Computed values

crystal; symmetry; functional; BSE absorption cross-section at the first O K-edge peak [Mb]
orthorhombic RuC₂O₂F₂; Cmce, orthorhombic; the Bethe-Salpeter equation for an X-ray absorption spectrum (on r²SCAN's bands); 6.85
Ca2(O2)F2; C2/m; the Bethe-Salpeter equation for an X-ray absorption spectrum (on r²SCAN's bands); 5.10